Simulation summary

Within hybrid DFT (HSE06), BaSr3Zr4Se12 (Pm) is found to have a calculated least direct gap of 0.81 eV and a calculated band gap with spin-orbit coupling of 0.77 eV.

Within DFT (r2SCAN), La3BeVS7 (P63) is found to have a mean on site force constant (La) of 110 N/m, a mean on site force constant (Be) of 116 N/m, a mean on site force constant (V) of 145 N/m and a mean on site force constant (S) of 107 N/m.

hexagonal ZrFeSn (P-62m) was studied in DFT (r2SCAN), where its sizes of spin moments (with spin-orbit coupling, Zr) equals 0.11 μB.

monoclinic potassium tetrafluorocobaltate(II) (C2/m) was studied in r2SCAN+U, where its elastic constant (C46) equals 0.0 GPa.

Within DFT (r2SCAN), Sr4YTi3O12 (Im-3m) is found to have a plasma frequency of 1.47 eV, a rms Fermi velocity of 1.95 ×10⁵ m/s, a resistivity times mean free path of 45.6 ×10⁻¹⁶ Ω m² and a spin polarisation of current of -99 %.

non-crystalline Zr–La–Hf–O (20.2 at.% Zr, 8.7 at.% La, 5.9 at.% Hf and 65.2 at.% O) was studied in r2SCAN+rVV10 (remark: a learned potential made the glass), where its Cahill-Pohl minimum thermal conductivity at 300 K equals 0.90 W/(m K), its Cahill-Pohl minimum thermal conductivity at high temperature equals 1.0 W/(m K), its longitudinal speed of sound equals 5.11 km/s and its transverse speed of sound equals 2.59 km/s.

monoclinic CoCuNi4Al8 (P2/m) was studied in MACE-MPA-0 (machine-learned potential), where its volume equals 13.3 Å³ per atom.

Within DFT (r2SCAN), tetragonal CrIr4CuGa2 (P4/mmm) is found to have a sizes of spin moments (with spin-orbit coupling, Cr) of 2.44 μB.